Computed values

Q: What does r²SCAN give for the (10-1) surface of NaNbO2F2 (space group P21/c) (ending in half a plane of F over half a plane of F and O)?
A: The surface energy per unit area is 0.6 J m⁻².

Q: What does r²SCAN-L give for LaCoGe3 (space group I4mm, no. 107) (-1% biaxial strain parallel to (001))?
A: The D(E) averaged from about 0.2 eV below to about 0.2 eV above EF is 0.361 states/eV per atom.

Task: estimate the r²SCAN+rVV10 result for P-3m1 TiSe2(0001) on Fm-3m YSe(100).
Answer: work of separation (WoS) 1.37 J m⁻², shortest nearest-neighbour distance across the interface 2.71 Å and interfacial contact potential 2.77 eV

Q: What does r²SCAN give for Zr6FeZn2 (space group P-62m, no. 189)?
A: The electric field gradient Vzz at Fe is 7.06 ×10²¹ V/m², the electric field gradient asymmetry η at the iron nucleus is 0.00, the electric field gradient Vzz at Zn is 6.32 ×10²¹ V/m², the electric field gradient asymmetry η at the zinc nucleus is 0.00, the Zn quadrupolar coupling constant CQ (absolute value) is 18.7 MHz and the position of the highest-frequency peak in the zinc NQR spectrum is 5.60 MHz.

Task: estimate the r²SCAN result for YNi3Ga2 (space group P6/mmm, no. 191).
Answer: (ρλ)_max (worst transport axis) 17.9 ×10⁻¹⁶ Ω m²

Task: estimate the HSE06 result for ordered Sn0.5Ge0.5O2 (space group I-4m2, no. 119) (+1% biaxial strain parallel to (001)).
Answer: computed energy gap 3.1 eV

Task: estimate the r²SCAN result for the (210) surface of Mg7ZnO8 (space group Fm-3m).
Answer: surface energy per unit area 1.8 J m⁻²

Q: What does r²SCAN give for CaCo3Cu5 (space group P2/m) (remark: the magnetic order is undecided)?
A: The magnetization M is 0.6 μB per atom.

Task: estimate the r²SCAN + spin-orbit coupling result for conduction electrons in Bi2Te2S (space group P21/m, no. 11) (remark: The undoped crystal's own electrons and holes change the coefficient by 10 μV/K or more up to 10¹⁹ per cm³ at 300 K, up to 10²⁰ at 600 K and up to 10²⁰ at 900 K, and the second set's often at heavier doping and lower temperature too. Those values hang on the gap, and on giving electrons and holes the same relaxation time. r2SCAN usually makes a gap too narrow. HSE06 gives these bands a gap of 0.18 eV).
Answer: max. power factor/τ (Seebeck magnitude ≥ 100 μV/K, T = 300 K) 20 ×10¹⁰ W/(m K² s)

Task: estimate the SCAN+rVV10 result for ScAl3C3 (space group P63/mmc).
Answer: computed energy gap 0.2 eV

Q: What does r²SCAN+rVV10 give for Rb2Ag2ZrS4 (space group C222)?
A: The normalized first moment of the occupied S 3p projected density of states about the VBM is -2.20 eV.

Q: What does r²SCAN give for CuMgVO4 (space group Cmcm)?
A: The avg. Bader vol. (Cu) is 11.8 Å3, the avg. Bader vol. (Mg) is 4.8 Å3, the avg. Bader vol. (V) is 7.3 Å3 and the avg. Bader vol. (O) is 13.2 Å3.

Q: What does r²SCAN give for Ba2(CO3)F2 (space group Pbcn, no. 60)?
A: The hole effective mass along the a axis is 6.1 m0, the b-axis hole effective mass is 8.5 m0 and the c-axis hole effective mass is 13 m0.

Q: What does r²SCAN+rVV10 give for the (10-10) facet of Mg6ZnIn2 (space group P-62m, no. 189) (film 14.0 angstroms in thickness)?
A: The E_vac − EF is 4.0 eV.

Task: estimate the r²SCAN result for YNi4Sn12 (space group Im-3).
Answer: unscreened free-electron (Drude) plasma energy 3.43 eV, lowest volume plasmon energy Ep 14.29 eV, −Re(ε)/Im(ε) at a wavelength of 633 nm 0.37, solar absorptance αs (opaque) 32 %, fraction of daylight transmitted by a 10-nm-thick film 14 % and avg. Im ε_inter for λ from 800 to 2500 nm 59

Task: estimate the r²SCAN+rVV10 result for amorphous Al52B48 oxynitride with 49% N (remark: a learned potential made the glass).
Answer: mean Born effective charge of aluminum 2.75 e, mean Born effective charge of boron 2.05 e, mean Born effective charge of nitrogen -2.14 e and mean Born effective charge of oxygen -1.87 e

Task: estimate the r²SCAN+rVV10 result for In10IrS10 (space group Pbam, no. 55).
Answer: magnetization M 0.0 μB per atom

Task: estimate the r²SCAN+rVV10 result for C14H14O5 (space group P-1).
Answer: computed energy gap 2.2 eV

Q: What does r²SCAN give for Li5La5Si4N12 (space group P-4b2, no. 117)?
A: The B0 is 137 GPa.

Q: What does HSE06 give for Ag substituting for Cu in CaNi3CuB (space group P6/mmm) (1 in 6)?
A: The D(E) averaged from about 0.4 eV below to about 0.4 eV above EF is 0.238 states/eV per atom.

Q: What does LDA give for KBrF2 (space group P63/mmc)?
A: The computed Eg (direct) is 2.396 eV.

Q: What does r²SCAN give for CaMg2Ga2 (space group I4/mmm, no. 139)?
A: The C_abs/V of a small sphere in water (400–700 nm) is 20 μm²/μm³ and the C_abs/V of a small sphere in water (700–1350 nm) is 5.4 μm²/μm³.

Q: What does r²SCAN+rVV10 give for amorphous Zr60Hf25Al15 oxide (remark: a learned potential made the glass)?
A: The mean Born effective charge of aluminum is 3.05 e, the mean Born effective charge of hafnium is 5.05 e, the mean Born effective charge of oxygen is -2.47 e and the mean Born effective charge of zirconium is 5.06 e.

Q: What does HSE06 + spin-orbit coupling give for MgTa2N4 (space group Cmcm, no. 63)?
A: The thermopower S (undoped, a direction, 900 K) is -342 μV/K, the intrinsic Sbb(600 K) is 308 μV/K, the intrinsic Sbb(900 K) is 98 μV/K, the undoped thermopower at 600 K with ∇T along c is 498 μV/K and the undoped thermopower at 900 K with ∇T along c is 362 μV/K.